Computed values

Pt3Zn2Ga (Pmmm) by optB86b-vdW -> unit-cell volume 173.6 Å³, number of formula units Z 2
Bi2Hg3S2Cl8 (C2/m) by r2SCANh -> unit cell volume 819.3 Å³, number of formula units Z 2, volume per atom 27.31 Å³